Computed values

Crystal & Space group & System & Theory & Result \\
\hline
Ge8S2Se3Te3 & Pm, no. 6 & neutral Te_i center, 32-atom simulation cell & HSE06@PBE & computed largest eigenvalue gap in the neighborhood of the Fermi level 0.891 eV; computed E_gap (HOMO-LUMO) 0.891 eV \\
titanium tin carbide Ti4SnC3 & R-3m, no. 166 & - & PET-OMAD, harmonic, on a structure that the potential relaxed and DFT didn't & frequency of the softest zone-centre optic mode with a machine-learning interatomic potential (negative when imaginary) 76 1/cm; highest Γ-point phonon frequency without LO-TO splitting (machine-learning potential) 664 1/cm; lowest cell-doubling zone-boundary phonon frequency (MLIP, imaginary modes shown as negative) 43 1/cm; imaginary soft-mode frequency from an ML potential (most negative value, 0 if none) 0 1/cm; maximum phonon frequency (machine-learning potential) 680 1/cm; mean phonon frequency ⟨ω⟩ (MLIP) 374 1/cm \\
tungsten niobium carbide W2NbC3 & P-6m2, no. 187 & - & PBEsol & E_form -0.24 eV/atom \\
cesium sodium selenide CsNaSe & P63/mmc, no. 194 & - & HSE06 & computed direct gap Eg^dir 2.86 eV \\